First-principles data

r2SCAN+U gives Cr2O12Se4Sr (space group P2/m) an energy above hull of 0.0 meV/atom and a density of 4.35 g/cm³.

r²SCAN gives KN3Si2 (space group Cmc21) an energy above hull of 21 meV/atom, a cohesive energy of 5.21 eV/atom and a density of 3.40 g/cm³.

r²SCAN predicts that CsF5PdZn (space group Imma) has an energy above hull of 0.0 meV/atom, a cohesive energy of 3.64 eV/atom and a density of 5.07 g/cm³.

r2SCAN+rVV10 predicts that C10H8N4O14SYb2 (space group C2/c) has an energy above hull of 93 meV/atom, a cohesive energy of 5.30 eV/atom, a density of 3.14 g/cm³ and a formation energy with spin-orbit coupling of -1.138 eV/atom.

r2SCAN+rVV10 gives Cl2I4ReTl2 (space group C2/m) an energy above hull of 28 meV/atom, a cohesive energy of 2.96 eV/atom, a density of 6.47 g/cm³ and a formation energy with spin-orbit coupling of -0.556 eV/atom.

r2SCAN+rVV10 gives AcCs2S4U (space group P2/m) an energy above hull of 14 meV/atom, a cohesive energy of 4.92 eV/atom, a density of 5.47 g/cm³ and a formation energy with spin-orbit coupling of -1.944 eV/atom.

r2SCAN+U predicts that Mn9O13Zn2 (space group P-1) has an energy above hull of 35 meV/atom and a density of 4.98 g/cm³.

r²SCAN gives Ca5Co2N6 (space group C2/c) an energy above hull of 83 meV/atom, a cohesive energy of 4.44 eV/atom and a density of 3.58 g/cm³.